Cs2 F7 K1 Mn2 (I4/mmm) by PBE+U → magnetic moment 0.00 μB/formula unit
Hf1 O35 Ta15 (P1) by r²SCAN → magnetic moment 0.00 μB/formula unit
Ba2Fe3O6Te (I4/mmm) by r²SCAN → magnetic moment 0.00 μB/formula unit
Gd1 O4 V2 (Pnma) by HSE → magnetic moment 0.00 μB/formula unit
Co2 Nb1 Y2 (Immm) by r²SCAN → magnetic moment 0.00 μB/formula unit
CoPd2Pt (P2/m) by r²SCAN (remark: another spin order may be lower) → magnetic moment 2.99 μB/formula unit
Zr2TiGeO8 (I-42m) by r²SCAN → magnetic moment 0.00 μB/formula unit
Fe3 Ga9 Y2 (Cmcm) by r²SCAN → magnetic moment 0.00 μB/formula unit